Calculated properties

- Ag (Fm-3m): GGA-PBE unit cell volume 71.30 Å³, number of atoms in the cell 4, volume per atom 17.82 Å³
- ordered W0.5Mo0.5O2 (Cmmm): MACE-MPA-0 (machine-learned potential) (remark: doubtful: it relaxed to a cell whose proportions differ from the given one's by over 8%) conventional cell volume (12 atoms) 150.8 Å³
- CuNi3Ge6 (I4/mmm): r²SCAN volume of the unit cell (40 atoms) 586.8 Å³
- Zn3Ir2Sr (Cmcm): r²SCAN unit cell volume (Z = 4) 445.7 Å³